First-principles data

GGA-PBEsol gives Sr<sub>2</sub>IrH<sub>5</sub> (No. 107) (+2.4% strain applied along the [001] axis) a lowest zone-centre optic mode frequency (negative when imaginary) of 111.1 cm⁻¹. PET-OMAD-S (machine-learned potential) gives Hf<sub>2</sub>TiN<sub>2</sub> (No. 166) a lowest zone-centre optic mode frequency (negative when imaginary) of 92.24 cm⁻¹. r²SCAN gives HfW (No. 227) a lowest zone-centre optic mode frequency (negative when imaginary) of 109.7 cm⁻¹. r²SCAN gives LuCoC<sub>2</sub> (No. 38) (+2.25% shear deformation between [001] and [010]) a lowest zone-centre optic mode frequency (negative when imaginary) of 172.1 cm⁻¹. r²SCAN gives Rh<sub>3</sub>Ir (No. 221) (+3% strain applied along the [001] axis) a lowest zone-centre optic mode frequency (negative when imaginary) of 140.0 cm⁻¹. Experimentally, BaSiO3 (amorphous) has a refractive index of 1.646 (at 589 nm). GGA-PBEsol predicts that BaSiO3 (R-3m) has a lowest zone-centre optic mode frequency (negative when imaginary) of 105.3 cm⁻¹, a direction-averaged optical dielectric constant of 3.980, a mean long-wavelength refractive index of 1.995 and a Δn (n<sub>e</sub> − n<sub>o</sub>) of -0.020. r2SCAN+D3(BJ) predicts that Ba<sub>4</sub>Cl<sub>3</sub>FAt<sub>4</sub> (No. 121) has a lowest zone-centre optic mode frequency (negative when imaginary) of 24.10 cm⁻¹. PET-OMAD-S+D3(BJ) (machine-learned potential) predicts that CO<sub>2</sub> (No. 62) (at 3 GPa) has a lowest zone-centre optic mode frequency (negative when imaginary) of 51.24 cm⁻¹. SevenNet-0 (machine-learned potential) predicts that BaRuSbO6 (P312) has a lowest zone-centre optic mode frequency (negative when imaginary) of 84.68 cm⁻¹. r²SCAN gives In<sub>2</sub>AlNP<sub>2</sub> (No. 119) a lowest zone-centre optic mode frequency (negative when imaginary) of 94.64 cm⁻¹, a Tr(κ<sub>L</sub>)/3 at 300 K of 25.84 W m-1 K-1, a κ<sub>L</sub> perpendicular to c at 300 K of 29.33 W m-1 K-1 and a directionally averaged lattice thermal conductivity at 300 K without isotope scattering of 25.90 W m-1 K-1. r²SCAN gives ordered InAs<sub>0.75</sub>Sb<sub>0.25</sub> (No. 115) a lowest zone-centre optic mode frequency (negative when imaginary) of 40.72 cm⁻¹, a Tr(κ<sub>L</sub>)/3 at 300 K of 13.37 W m-1 K-1, a κ<sub>L</sub> perpendicular to c at 300 K of 14.33 W m-1 K-1, a lattice contribution to the c-axis thermal conductivity at 300 K of 11.46 W m-1 K-1 and a directionally averaged lattice thermal conductivity at 300 K without isotope scattering of 13.41 W m-1 K-1. r²SCAN gives Cu2CdGeSeTe3 (Cm) (-1.5% biaxial strain in the (001) plane) a lowest zone-centre optic mode frequency (negative when imaginary) of 44.35 cm⁻¹. HSE gives Zn2GaPN4 (I-4) (+2% biaxial strain in the (001) plane) a lowest zone-centre optic mode frequency (negative when imaginary) of 175.9 cm⁻¹. PET-OMAD-S+D3(BJ) (machine-learned potential) predicts that NiAs-type BaO (P63/mmc) (+2% biaxial strain in the (10-10) plane, other dimensions held) has a lowest zone-centre optic mode frequency (negative when imaginary) of 78.23 cm⁻¹. HSE12 gives TaRu<sub>2</sub> (No. 65) a lowest zone-centre optic mode frequency (negative when imaginary) of 96.64 cm⁻¹. GGA-PBEsol predicts that TiS<sub>2</sub> (No. 136) has a lowest zone-centre optic mode frequency (negative when imaginary) of 53.13 cm⁻¹. HSE predicts that ZrCr2SiC4 (P3m1) has a lowest zone-centre optic mode frequency (negative when imaginary) of 88.72 cm⁻¹. GGA-PBEsol predicts that NaDyS<sub>2</sub> (No. 166) (+2% biaxial strain parallel to (11-20)) has a lowest zone-centre optic mode frequency (negative when imaginary) of 105.6 cm⁻¹. GGA-PBEsol gives YNiZn<sub>4</sub> (No. 160) a lowest zone-centre optic mode frequency (negative when imaginary) of 76.84 cm⁻¹. r²SCAN predicts that AuAg<sub>4</sub> (No. 87) (at 10 GPa) has a lowest zone-centre optic mode frequency (negative when imaginary) of 102.9 cm⁻¹. GGA-PBEsol gives Cu<sub>3</sub>As<sub>2</sub>O<sub>8</sub> (No. 2) (remark: not the ground state) a lowest zone-centre optic mode frequency (negative when imaginary) of 81.56 cm⁻¹. GGA-PBEsol predicts that ordered Sn<sub>0.5</sub>Si<sub>0.125</sub>Ge<sub>0.375</sub> (No. 25) (+6.75% shear deformation between [001] and [100]) has a lowest zone-centre optic mode frequency (negative when imaginary) of 28.83 cm⁻¹. GGA-PBEsol gives CsScSeTe (No. 160) a lowest zone-centre optic mode frequency (negative when imaginary) of 57.19 cm⁻¹, a direction-averaged optical dielectric constant of 7.995 and a mean long-wavelength refractive index of 2.828. r²SCAN predicts that Ba<sub>3</sub>MoO<sub>6</sub> (No. 12) (+1% biaxial strain parallel to (010)) has a lowest zone-centre optic mode frequency (negative when imaginary) of 74.33 cm⁻¹, a direction-averaged optical dielectric constant of 4.452 and a mean long-wavelength refractive index of 2.110.